First-principles data

We ran DFT-r2SCAN on monoclinic YbBiO4 (P2/c) and found that its mean electron effective mass is 0.35 m_e.
We ran r²SCAN+rVV10 on monoclinic C12H10N2 (Pc) and found that its mean electron effective mass is 1.40 m_e.
We ran r²SCAN+U+rVV10 on triclinic CsRb2WCl8 (P-1) and found that its mean electron effective mass is 4.10 m_e.
When tetragonal MgZn2WN4 (I-42m) is calculated with BLYP, the mean electron effective mass is 0.59 m_e.